Calculated properties

## rhombohedral Au₄Ag₃In₃Sn₂ (space group R3m)
r2SCAN results
cell volume (hexagonal axes): 823.8 Å³
number of atoms in the cell: 36

## Cs6BaCl8 (space group Fm-3m)
r2SCAN results
unit cell volume: 2733 Å³
number of formula units Z: 4
volume per atom: 45.55 Å³

## monoclinic Sr₂LaTaO₆ (space group C2/m)
AM05 results
unit-cell volume: 302.1 Å³
number of atoms in the cell: 20
volume per atom: 15.11 Å³

## tetragonal CoPd₆Cu (space group P4/mmm)
r2SCAN results
volume of the unit cell (8 atoms): 113.6 Å³

## trigonal KPtS₆I (space group P312)
MACE-MPA-0 (machine-learned potential) results
unit cell volume (Z = 1): 270.0 Å³

## orthorhombic Ra₄Ni₃CoS₈ (space group Amm2)
r2SCAN results
cell volume V: 766.7 Å³
number of atoms in the cell: 32

## GeSi5 (space group C2/m)
SCAN results
unit cell volume (Z = 4): 489.4 Å³

## monoclinic NaAmTiO₄ (space group P2₁/m)
r2SCAN results
cell volume (28 atoms): 359.0 Å³
volume per atom: 12.82 Å³

## Y2NiIrIn4 (space group Amm2)
r2SCAN results
cell volume (Z = 2): 339.4 Å³

## LiFeW3Cl12 (space group P312)
r²SCAN+U+rVV10 results
volume of the conventional unit cell: 389.3 Å³
number of atoms in the cell: 17

## Mg2Cd5S7 (space group R3m)
PBEsol+D3(BJ) results
unit cell volume (hexagonal axes): 995.4 Å³
number of formula units Z: 3

## orthorhombic SiC (space group Imm2)
PBE results
unit cell volume (Z = 6): 129.1 Å³

## monoclinic LiMgZnTa₂N₅ (space group Cc)
r2SCAN results
cell volume V: 514.8 Å³
number of atoms in the cell: 40
volume per atom: 12.87 Å³

## triclinic C₉H₈ClNO₃ (space group P-1)
rVV10 results
cell volume: 458.8 Å³
number of formula units Z: 2

## orthorhombic RbNbS₃ (space group Amm2)
TM results
cell volume V (Z = 2): 241.9 Å³
volume per atom: 24.19 Å³

## orthorhombic BaMg₂N₂ (space group Pnma)
r2SCAN results
unit-cell volume (20 atoms): 301.2 Å³